Calculated properties

DFT-r2SCAN run on Ag2ZrS3 (Cc) finished: E_f = -0.9 eV/atom
r2SCAN+U run on YMn4Am3O12 (Pm) finished: E_f = -2.8 eV/atom
RPA@r2SCAN run on W4C3 (R-3m) finished: E_f = 0.2 eV/atom
r2SCAN+U run on usovite-type V₂CoCaBa₂F₁₄ finished: E_f = -3.6 eV/atom
DFT-r2SCAN run on MnFe4Co2Pd (P4/mmm) finished: E_f = 0.0 eV/atom
DFT-r2SCAN run on MgLi₂Br₄ (Cmmm) finished: E_f = -1.7 eV/atom
SG4 run on ordered CdSe₀.₅Te₀.₅ (P3m1) finished: E_f = -0.4 eV/atom
DFT-HSE06 run on PdZr₂N (P6₃/mmc) (remark: doubtful: it includes the strain energy of another functional's geometry) finished: E_f = -1.2 eV/atom
DFT-r2SCAN run on RhNi₁₅Ge₄ (P4/mmm) finished: E_f = -0.2 eV/atom
SG4 run on Li2CdSiS2Te2 (C2) finished: E_f = -0.7 eV/atom
DFT-r2SCAN run on lithium superoxide (Immm) finished: E_f = -0.9 eV/atom
r2SCAN+U run on MoCuBa₂O₆ (C2) finished: E_f = -2.3 eV/atom
DFT-r2SCAN run on In₂ZnRh₃ (P4/mmm) finished: E_f = -0.5 eV/atom
TM run on AlZn₂LiS₄ (I4̄2m) (remark: doubtful: it includes the strain energy of another functional's geometry) finished: E_f = -1.0 eV/atom
MS-PBEl run on PtLaMg (P4/nmm) (remark: doubtful: it includes the strain energy of another functional's geometry) finished: E_f = -0.9 eV/atom
DFT-HSE06 run on MoV₃O₆ (R3) (remark: doubtful: it includes the strain energy of another functional's geometry) finished: E_f = -2.5 eV/atom
r2SCAN+U+rVV10 run on Cu₂SbBr₆ (C2/m) finished: E_f = -0.5 eV/atom
r2SCAN+rVV10 run on SrPb2MgCl8 (P2/m) finished: E_f = -1.9 eV/atom
DFT-PBEsol run on AgCu₅Pt₂ (I4/mmm) finished: E_f = -0.1 eV/atom
DFT-r2SCAN run on Np₂MgCaO₈ (Cmmm) finished: E_f = -3.1 eV/atom
DFT-r2SCAN run on Al₃Zr₃Mg (P6̄m2) finished: E_f = -0.3 eV/atom
r2SCAN+U run on kozyrevskite (Cu₄O₉As₂) finished: E_f = -1.1 eV/atom
DFT-r2SCAN run on LuNbS4 (C2/c) finished: E_f = -1.5 eV/atom
DFT-r2SCAN run on Co₃SmP₂ (Pmmn) finished: E_f = -0.8 eV/atom
RPA@r2SCAN run on GeSiO3 (Pm-3m) finished: E_f = -1.8 eV/atom
DFT-r2SCAN run on AgCu₅Pd₄ (P4/mmm) finished: E_f = -0.1 eV/atom
DFT-HSE06 run on ordered BeGe₀.₅Si₀.₅N₂ (I4̄) finished: E_f = -1.0 eV/atom
DFT-r2SCAN run on ScCeO₂Se (P4mm) finished: E_f = -3.3 eV/atom
DFT-r2SCAN run on La3NiSiS7 (P1) finished: E_f = -1.9 eV/atom
r2SCAN+rVV10 run on ordered Cd₀.₂Zn₀.₈Te (I4̄) finished: E_f = -0.5 eV/atom
r2SCAN+rVV10 run on MgSiS₃ (C2/c) (remark: doubtful: it includes the strain energy of another functional's geometry) finished: E_f = -1.1 eV/atom
DFT-HSE06 run on zinc silicate-II finished: E_f = -2.2 eV/atom [experiment: Zn2SiO4 (phenakite type, R-3): formation enthalpy -1636.8 kJ/mol]